Calculations on ZrNi9In2 (R-3m) with r2SCAN yield an In quadrupolar coupling magnitude of 24.8 MHz and a highest pure quadrupole resonance frequency of indium of 4.13 MHz.
With r2SCAN, we obtain for triclinic Nb3CuRbCl9 (P-1) a Cu quadrupolar coupling magnitude of 12.4 MHz and a highest pure quadrupole resonance frequency of copper of 6.84 MHz.
With r2SCAN, we obtain for monoclinic GaPd8V2 (C2/m) a Ga quadrupolar coupling magnitude of 14.5 MHz and a highest pure quadrupole resonance frequency of gallium of 7.56 MHz.
With r2SCAN, we obtain for orthorhombic Ga2In2Y5 (Cmce) a Ga quadrupolar coupling magnitude of 13.3 MHz and a highest pure quadrupole resonance frequency of gallium of 7.29 MHz.
Calculations on monoclinic PaBeSrN3 (P2_1/m) with r2SCAN yield a Be quadrupolar coupling magnitude of 0.883 MHz, a highest pure quadrupole resonance frequency of beryllium of 0.442 MHz, an electric field gradient (EFG) V_zz at protactinium nuclei of 73.3 ×10²¹ V/m² and an asymmetry parameter η of the Pa EFG tensor of 0.39.
With r2SCAN+rVV10, we obtain for C16H40As2N2Se6 (P-1) a N quadrupolar coupling magnitude of 0.088 MHz and a highest pure quadrupole resonance frequency of nitrogen of 0.086 MHz.
With r2SCAN+rVV10, we obtain for KLiInBr3 (P21/m) a Li quadrupolar coupling magnitude of 0.046 MHz, a highest pure quadrupole resonance frequency of lithium of 0.025 MHz, an electric field gradient (EFG) V_zz at indium nuclei of -6.72 ×10²¹ V/m², an asymmetry parameter η of the In EFG tensor of 0.24, an In quadrupolar coupling magnitude of 125 MHz and a highest pure quadrupole resonance frequency of indium of 20.8 MHz.
Calculations on tetragonal Zn4CuPd3Sr2 (P-4m2) with r2SCAN yield a Cu quadrupolar coupling magnitude of 21.0 MHz and a highest pure quadrupole resonance frequency of copper of 10.5 MHz.
With r2SCAN, we obtain for rhombohedral Zr3In2OF12 (R-3m) an O quadrupolar coupling magnitude of 0.081 MHz and a highest pure quadrupole resonance frequency of oxygen of 0.024 MHz.
Calculations on rhombohedral Sn2NiSr (R-3m) with r2SCAN yield a Ni quadrupolar coupling magnitude of 4.47 MHz, a highest pure quadrupole resonance frequency of nickel of 2.23 MHz, an electric field gradient (EFG) V_zz at tin nuclei of 0.87 ×10²¹ V/m² and an asymmetry parameter η of the Sn EFG tensor of 0.00.
Calculations on FeCo2NiN (P4/mmm) with r2SCAN yield a N quadrupolar coupling magnitude of 0.226 MHz and a highest pure quadrupole resonance frequency of nitrogen of 0.169 MHz.
Calculations on orthorhombic InLuBa2Se5 (Cmc2_1) with r2SCAN+rVV10 yield an In quadrupolar coupling magnitude of 191 MHz and a highest pure quadrupole resonance frequency of indium of 30.0 MHz.
With r2SCAN, we obtain for Cm(OH)3 (P63/m) a H quadrupolar coupling magnitude of 0.313 MHz and a highest pure quadrupole resonance frequency of hydrogen of 0.236 MHz.
Calculations on Cr(BF4)Cl (C2/m) with r2SCAN+U+rVV10 yield a B quadrupolar coupling magnitude of 0.657 MHz, a highest pure quadrupole resonance frequency of boron of 0.371 MHz, an electric field gradient (EFG) V_zz at chlorine nuclei of -9.31 ×10²¹ V/m², an asymmetry parameter η of the Cl EFG tensor of 0.26, a Cl quadrupolar coupling magnitude of 18.4 MHz and a highest pure quadrupole resonance frequency of chlorine of 9.29 MHz.
Calculations on KReO4 (I41/a) with r2SCAN yield a Re quadrupolar coupling magnitude of 181 MHz, a highest pure quadrupole resonance frequency of rhenium of 54.2 MHz, an electric field gradient (EFG) V_zz at oxygen nuclei of 2.95 ×10²¹ V/m², an asymmetry parameter η of the O EFG tensor of 0.18, an O quadrupolar coupling magnitude of 1.82 MHz and a highest pure quadrupole resonance frequency of oxygen of 0.544 MHz.
Calculations on Sr2Rh3CuSn4 (P-4m2) with r2SCAN yield a Cu quadrupolar coupling magnitude of 12.6 MHz and a highest pure quadrupole resonance frequency of copper of 6.29 MHz.